Q: What does DFT-r2SCAN give for Ta$_4$CoAs (tantalum cobalt arsenide) (I422, no. 97)?
A: The Ta-site V$_{zz}$ is 20.7 ×10²¹ V/m², the tantalum electric field gradient (EFG) asymmetry parameter is 0.97, the Ta quadrupolar coupling constant C$_Q$ (absolute value) is 1583 MHz, the Ta NQR frequency ν$_{NQR}$ (highest line) is 305 MHz, the Co-site V$_{zz}$ is 7.49 ×10²¹ V/m² and the cobalt electric field gradient (EFG) asymmetry parameter is 0.01.

Task: estimate the DFT-r2SCAN result for Cu$_3$Sn intermetallic (P6$_3$/mmc, no. 194).
Answer: σ$_{abs}$/V for a small spherical nanoparticle in water at λ = 400–700 nm 15 μm²/μm³ and σ$_{abs}$/V for a small spherical nanoparticle in water at λ = 700–1350 nm 6.1 μm²/μm³

Q: What does DFT-r2SCAN give for SrPd$_2$SiP (I4mm, no. 107)?
A: The Sr-site V$_{zz}$ is -0.54 ×10²¹ V/m², the strontium electric field gradient (EFG) asymmetry parameter is 0.00, the Sr quadrupolar coupling constant C$_Q$ (absolute value) is 3.97 MHz, the Sr NQR frequency ν$_{NQR}$ (highest line) is 0.661 MHz, the Si-site V$_{zz}$ is 1.01 ×10²¹ V/m² and the silicon electric field gradient (EFG) asymmetry parameter is 0.00.

Task: estimate the DFT-r2SCAN result for the calcium molybdate(110) surface (C2/m, no. 12) (O termination above O and Ca).
Answer: surface relaxation Δz of the outer O atoms (relative to the slab center, outward positive) -0.12 angstrom

Task: estimate the DFT-r2SCAN result for glassy Fe-B-Ni (25 at.% B and 25 at.% Ni, balance Fe) (remark: a learned potential made the glass).
Answer: harmonic c$_V$ at 100 K 0.233 J g⁻¹ K⁻¹, harmonic c$_V$ at 150 K 0.334 J g⁻¹ K⁻¹, harmonic c$_V$ at 200 K 0.397 J g⁻¹ K⁻¹, harmonic c$_V$ at 250 K 0.438 J g⁻¹ K⁻¹, harmonic c$_V$ at 300 K 0.465 J g⁻¹ K⁻¹ and harmonic c$_V$ at 400 K 0.498 J g⁻¹ K⁻¹

Q: What does DFT-HSE06 give for ordered Rb$_{0.5}$K$_{0.5}$OsO$_4$ (I$\bar{4}$m2, no. 119)?
A: The maximum absolute local magnetic moment on Os (atomic-sphere integration) is 0.33 μB.

Task: estimate the r2SCAN+rVV10 with HSE06 band edges result for a Mg atom occupying an Y lattice site (Mg$_{Y}$) in YScSe$_3$ (yttrium scandium selenide) (C2/m, no. 12) (remark: further charges may be stable).
Answer: (1-/0) thermodynamic transition level above the valence band edge 0.02 eV and (1-/0) thermodynamic transition level below the conduction band edge 1.42 eV

Task: estimate the r2SCAN+rVV10 result for Bi$_4$Te$_3$ (bismuth telluride) (R$\bar{3}$m, no. 166).
Answer: plasma frequency 0.56 eV, root-mean-square Fermi velocity 3.21 ×10⁵ m/s, resistivity–mean free path product (ρλ) 559 ×10⁻¹⁶ Ω m², plasma frequency along the direction where it is lowest 0.29 eV, maximum plasma energy ħω_p 0.66 eV and ρλ along the most favorable axis 423 ×10⁻¹⁶ Ω m²

Q: What does r2SCAN+U give for MoUO5 (Pcca, #54) (at 600 K)?
A: The wavenumber below which vibrational modes carry 50% of the heat current is 70 cm⁻¹ and the wavenumber below which vibrational modes carry 90% of the heat current is 393 cm⁻¹.

Q: What does r2SCAN+U give for BaCoFeCmO6 (Cm)?
A: The absolute local spin moment on Co including SOC is 1.91 μB, the absolute local spin moment on Fe including SOC is 3.56 μB, the abs(m$_s$) on Cm (SOC) is 6.40 μB and the total spin magnetization with SOC is 0.80 μB per formula unit.

Q: What does DFT-r2SCAN give for MgZr2Pt9 (P4/mmm)?
A: The absorptive part of the interband relative permittivity at 0.5 eV is 29, the absorptive part of the interband relative permittivity at 0.75 eV is 20, the absorptive part of the interband relative permittivity at 1 eV is 19, the absorptive part of the interband relative permittivity at 1.25 eV is 22, the absorptive part of the interband relative permittivity at 1.5 eV is 25 and the absorptive part of the interband relative permittivity at 2 eV is 39.

Q: What does r2SCAN+rVV10 give for Mg3GeTe4 (I-42m)?
A: The CBM effective mass is 0.50 m_0.

Q: What does r2SCAN with spin–orbit coupling give for Ag$_2$MgSnS$_4$ (silver magnesium tin sulfide) (I$\bar{4}$, no. 82) (remark: The undoped crystal's own electrons and holes change the coefficient by 10 μV/K or more up to 10¹⁸ per cm³ at 900 K, and the second set's often at heavier doping and lower temperature too. Those values hang on the gap, and on giving electrons and holes the same relaxation time. r2SCAN usually makes a gap too narrow. HSE06 gives these bands a gap of 1.94 eV)?
A: The undoped conductivity σ along lattice vector a divided by scattering time τ at 900 K is 0.0032 ×10¹⁸ per Ω m s and the undoped electrical conductivity over relaxation time along the c axis at 900 K is 0.0034 ×10¹⁸ per Ω m s.

Q: What does DFT-r2SCAN give for ZrNi$_{12}$Al$_3$ intermetallic (P4/mmm, no. 123)?
A: The zirconium 4d density of states at the Fermi energy per eV per zirconium atom is 0.19, the nickel 3d density of states at the Fermi energy per eV per nickel atom is 0.65 and the aluminum 3p density of states at the Fermi energy per eV per aluminum atom is 0.13.

Q: What does r2SCAN+rVV10 give for Pm-3m Cu3Au(111) on P-3c1 Mg4Ta2O9(0001)?
A: The shortest interfacial contact distance is 2.85 angstrom and the interface dipole is 0.865 eV.

Q: What does DFT (LDA) give for Ga$_2$AlAsSb$_2$ (Imm2, no. 44)?
A: The atomic volume is 26 Å³/atom.